Q: What does r²SCAN give for Al on Zn's site next to Cl on Te's site in ZnTe in F-43m (remark: Al_Zn–Cl_Te can rearrange into a lower defect)?
A: The lowest energy found at a separation of 5.07 Å relative to the nearest-neighbor pair (charge state +2) is 0.03 eV.

Task: estimate the r²SCAN result for C on P's site next to S on P's site in zinc-blende InP in F-43m.
Answer: lowest energy found at a separation of 5.91 Å relative to the nearest-neighbor pair (charge state 0) 0.08 eV

Q: What does r²SCAN give for the Ga-vacancy pair (Ga_Ge–V_O) in rutile germanium oxide?
A: The lowest energy found at a separation of 3.35 Å relative to the nearest-neighbor pair (charge state +1) is 0.51 eV, the lowest energy found at a separation of 3.45 Å relative to the nearest-neighbor pair (charge state +1) is 0.36 eV, the lowest energy found at a separation of 3.93 Å relative to the nearest-neighbor pair (charge state +1) is 0.53 eV, the lowest energy found at a separation of 4.33 Å relative to the nearest-neighbor pair (charge state +1) is 0.28 eV and the lowest energy found at a separation of 4.41 Å relative to the nearest-neighbor pair (charge state +1) is 0.48 eV.